1. HfNbGa2 [Amm2, #38]: DFT (r2SCAN) energy above hull 16 meV/atom, cohesive energy 5.13 eV/atom, states at Fermi level 0.49 per eV per atom, unenhanced Sommerfeld coefficient 4.60 mJ/(mol K²), density 9.82 g/cm³, formation energy with spin-orbit coupling -0.509 eV/atom
2. Hf6FeSe2 [P-62m, #189]: DFT (r2SCAN) energy above hull 96 meV/atom, cohesive energy 5.89 eV/atom, states at Fermi level 0.47 per eV per atom, unenhanced Sommerfeld coefficient 9.90 mJ/(mol K²), density 12.71 g/cm³, formation energy with spin-orbit coupling -0.569 eV/atom
3. samarium orthotantalate (SmTaO4) [P2/c, #13]: DFT (r2SCAN) vibrational entropy (50 K) 7.8 J/(mol K), vibrational entropy (100 K) 31.2 J/(mol K), vibrational entropy (200 K) 79.8 J/(mol K), vibrational entropy (298 K) 120.6 J/(mol K), vibrational entropy (600 K) 210.6 J/(mol K), vibrational entropy (1000 K) 283.2 J/(mol K)
4. CaIr2RhAl4 [R-3m]: PBEsol+DMFT electronic heat capacity coefficient γ 3.232 mJ/(mol K²)